FeGe$_2$Mn$_3$ [Ibam, #72] / r²SCAN, harmonic / upper edge divided by lower edge of the lowest-frequency gap in the r2SCAN phonon spectrum (set to 1 without a gap) 1 / zero-point energy E$_{ZP}$ from r2SCAN phonons 33.1 meV/atom / phonon entropy at 298 K calculated with r2SCAN 189.6 J/(mol K)
CF$_2$Sc$_2$ [P-3m1, #164] / r²SCAN+rVV10 / heat capacity C$_v$ at 50 K 7.5 J/(mol K) / heat capacity C$_v$ at 100 K 36.0 J/(mol K) / heat capacity C$_v$ at 200 K 80.0 J/(mol K) / heat capacity C$_v$ at 298 K 100.0 J/(mol K) / heat capacity C$_v$ at 600 K 117.5 J/(mol K) / heat capacity C$_v$ at 1000 K 122.0 J/(mol K)
Sr3Ag2Sn7 [P2/m] / r2SCAN / E$_{hull}$ 55 meV/atom / E$_{coh}$ 3.23 eV/atom / density of states at the Fermi level 0.33 per eV per atom / band-structure Sommerfeld coefficient γ$_{band}$ 9.4 mJ/(mol K²) / ρ 6.39 g/cm3 / SOC-corrected formation energy -0.405 eV/atom
As$_3$P [Cmcm, #63] / r2SCAN / E$_{coh}$ 2.92 eV/atom / density of states at the Fermi level 0.07 per eV per atom / band-structure Sommerfeld coefficient γ$_{band}$ 0.64 mJ/(mol K²) / ρ 5.08 g/cm3
Ir$_2$Pt$_4$Rh$_3$ [C2/m, #12] / r2SCAN / E$_{hull}$ 38 meV/atom / E$_{coh}$ 5.92 eV/atom / density of states at the Fermi level 1.46 per eV per atom / band-structure Sommerfeld coefficient γ$_{band}$ 30.87 mJ/(mol K²) / ρ 18.72 g/cm3 / SOC-corrected formation energy -0.004 eV/atom
PdTeY$_2$ [R3m, #160] / r²SCAN+rVV10 / E$_{hull}$ 73 meV/atom / E$_{coh}$ 5.08 eV/atom / density of states at the Fermi level 0.32 per eV per atom / band-structure Sommerfeld coefficient γ$_{band}$ 3.04 mJ/(mol K²) / ρ 6.33 g/cm3 / SOC-corrected formation energy -1.162 eV/atom
BaO$_3$Sc [Pm-3m, #221] / r2SCAN / E$_{hull}$ 101 meV/atom / E$_{coh}$ 5.96 eV/atom / density of states at the Fermi level 0.69 per eV per atom / band-structure Sommerfeld coefficient γ$_{band}$ 8.10 mJ/(mol K²) / ρ 5.25 g/cm3
Ca$_2$Cu$_4$Ga$_3$In [P-4m2, #115] / r2SCAN / E$_{hull}$ 47 meV/atom / E$_{coh}$ 3.38 eV/atom / density of states at the Fermi level 0.43 per eV per atom / band-structure Sommerfeld coefficient γ$_{band}$ 10.1 mJ/(mol K²) / ρ 5.98 g/cm3
Sr4Pd2Ga3 [C2/m] / r2SCAN / E$_{hull}$ 84 meV/atom / E$_{coh}$ 3.19 eV/atom / density of states at the Fermi level 0.47 per eV per atom / band-structure Sommerfeld coefficient γ$_{band}$ 9.99 mJ/(mol K²) / ρ 5.18 g/cm3
Co$_7$Hf$_2$ [Fmmm, #69] / r2SCAN / E$_{hull}$ 23 meV/atom / E$_{coh}$ 5.29 eV/atom / density of states at the Fermi level 0.93 per eV per atom / band-structure Sommerfeld coefficient γ$_{band}$ 19.62 mJ/(mol K²) / ρ 11.05 g/cm3 / SOC-corrected formation energy -0.203 eV/atom
Y4ScSe5 [I4/mmm] / r2SCAN / E$_{hull}$ 24 meV/atom / E$_{coh}$ 5.27 eV/atom / density of states at the Fermi level 0.53 per eV per atom / band-structure Sommerfeld coefficient γ$_{band}$ 12.5 mJ/(mol K²) / ρ 5.68 g/cm3
(001)-oriented TaV$_5$W$_6$ surface [Immm, #71], 6.5 Å film / PBEsol+DMFT / Sommerfeld coefficient γ 35.36 mJ/(mol K²)